DFT results

orthorhombic ZnMgO2 in Pmc2_1 | PBEsol | volume of the conventional unit cell 94.84 Å³ | number of formula units Z 2 | volume per atom 11.85 Å³
In4N2PAs in R3m | r2SCAN+SOC | unit cell volume (hexagonal axes) 501.9 Å³ | number of atoms in the cell 24 | volume per atom 20.91 Å³
cubic CuAu in Pm-3m | EAM (force field) | unit-cell volume 28.99 Å³ | number of atoms in the cell 2 | volume per atom 14.50 Å³
orthorhombic Ag2NaKO4 in Pmmn | r2SCAN | unit cell volume 260.6 Å³ | number of formula units Z 2
orthorhombic Na3BO3 (trisodium orthoborate) in Imm2 | r2SCAN | cell volume V (14 atoms) 172.9 Å³ | volume per atom 12.35 Å³
tetragonal In2RbClBr2 in I4/mmm | mBEEF | conventional cell volume (12 atoms) 457.1 Å³
hexagonal Ta4TeS7 in P6_3mc | r2SCAN+rVV10 | volume of the unit cell 499.4 Å³ | number of formula units Z 2
PuCu4Al in Cmmm | r2SCAN | unit-cell volume (Z = 2) 184.4 Å³
rhombohedral Ce15B8N25 in R-3c | BLYP | conventional cell volume (hexagonal axes, 288 atoms) 3836 Å³
Sn2ZnO3 in C2/m | LDA | volume of the unit cell 374.7 Å³ | number of formula units Z 4
monoclinic YEr2Li3Se6 in C2/m | r2SCAN | volume of the conventional unit cell 547.9 Å³ | number of formula units Z 2
Au2AgInSb in P3m1 | PBEsol | conventional cell volume (5 atoms) 109.6 Å³